MgBeSe<sub>2</sub> in Cm; r2SCAN meta-GGA; powder d: 2.77 pm/V; largest d with pump and harmonic polarised alike: 5.20 pm/V; Miller ratio: 0.046 pm/V
La<sub>5</sub>AgS<sub>8</sub> in I-4; r2SCAN meta-GGA; powder d: 5.52 pm/V; largest d with pump and harmonic polarised alike: 7.54 pm/V; Miller ratio: 0.021 pm/V